| crystal | symmetry | theory | remark | result |
|---|---|---|---|---|
| Ni₄SiGe₃ | Cm | GGA-PBE | - | volume of the conventional unit cell 218.0 Å³; number of formula units Z 2; volume per atom 13.63 Å³ |
| Cs₄BeAs₂ | R3̄m | HSE | - | volume of the conventional unit cell (hexagonal axes) 917.8 Å³; number of atoms in the cell 21 |
| Cd(H₂PO₃)₂·H₂O | P1̄ | r2SCAN+rVV10 | - | volume of the conventional unit cell 323.5 Å³; number of atoms in the cell 32 |
| Ba₃₉TcBi₁₆O₁₆ | I4/mmm | r2SCANh | - | volume of the conventional unit cell 4959 Å³; number of atoms in the cell 144; volume per atom 34.44 Å³ |
| KBe₂TaO₅ | R3m | r²SCAN | - | volume of the conventional unit cell (hexagonal axes) 561.6 Å³; number of formula units Z 6 |
| MgZn₃Te₄ | P4̄3m | PET-OMAD-S (machine-learned potential) | - | volume of the conventional unit cell (8 atoms) 234.4 Å³ |
| La₄Gd₂Pb₂C | I4/mmm | GGA-PBEsol | - | volume of the conventional unit cell 495.2 Å³; number of formula units Z 2 |
| PtSi | Pm3̄m | GGA-PBEsol | - | volume of the conventional unit cell (Z = 1) 28.24 Å³ |
| Ta₃Os | P4/mmm | LAK | - | volume of the conventional unit cell (4 atoms) 70.28 Å³ |
| Cd₂Zn₂Se₃Te | Pm | Stillinger-Weber (force field) | - | volume of the conventional unit cell 212.8 Å³; number of formula units Z 1 |
| CaSc2Si2O8 | P-3c1 | MACE-MPA-0 (machine-learned potential) | - | volume of the conventional unit cell 388.6 Å³; number of atoms in the cell 26; volume per atom 14.95 Å³ |
| Ta₃Nb₃Fe₇ | R3m | r²SCAN | doubtful | volume of the conventional unit cell (hexagonal axes, 39 atoms) 560.3 Å³ |
| Hf₃VC₄ | Pm3̄m | PET-OMAD-S (machine-learned potential) | - | volume of the conventional unit cell 91.41 Å³; number of atoms in the cell 8 |
| TaSn3S3Se5 | Pm | r2SCAN+rVV10 | - | volume of the conventional unit cell 300.5 Å³; number of atoms in the cell 12; volume per atom 25.04 Å³ |
| Cu2PF | P6/mmm | r2SCAN+rVV10 | - | volume of the conventional unit cell 134.1 Å³; number of formula units Z 2 |
| TaP₂ | C2/m | GGA-PBEsol | - | volume of the conventional unit cell 186.9 Å³; number of formula units Z 4 |